| Formula | Symmetry | Functional | Log moment slope with log volume | Hydrostatic bulk modulus [GPa] |
|---|---|---|---|---|
| MnTi$_6$P$_2$ | P$\bar{6}$2m, #189 | r²SCAN | 2.71 | 139 |
| Zn$_2$Ir$_4$Ba$_3$ | C2/m, #12 | r²SCAN | 4.15 | 76.6 |
| Fe3Ni2Pt4 | C2/m | r²SCAN | 0.44 | 217 |
| MnRh4Al3 | Pmmm | r²SCAN | 0.32 | 204 |
| SnFeMn | Cmcm, #63 | r²SCAN | 0.57 | 97.4 |
| Zn$_2$AgCa$_8$ | C2/m, #12 | r²SCAN | -0.60 | 23.9 |
| Hf2Mn3Co | R-3m | r²SCAN | 1.31 | 116 |
| Cu$_5$O$_{13}$P$_3$ | P2$_1$/m, #11 | r²SCAN | -0.01 | 67.6 |
| BiSnTi$_6$ | Amm2, #38 | r²SCAN | 3.10 | 109 |
| Al$_2$Ti$_6$Ge | P$\bar{6}$2m, #189 | r²SCAN | 4.46 | 119 |
| Co$_4$Fe$_3$ | I4/mmm, #139 | r²SCAN | 0.42 | 199 |
| Fe$_3$Ta$_4$ | P6/mmm, #191 | r²SCAN | 2.28 | 198 |